{"formula": "Ca₅Si₂N₆", "sg": "C2/m, no. 12", "case": "N on the Si site, site 4i at 0.35 0 0.93", "xc": "DD-RSH-CAM", "remark": "further charges may be stable", "transition level above valence band (+1/-1) [eV]": 2.20, "transition level below conduction band (+1/-1) [eV]": 2.16, "transition level above valence band (-1/-3) [eV]": 2.99, "transition level below conduction band (-1/-3) [eV]": 1.38}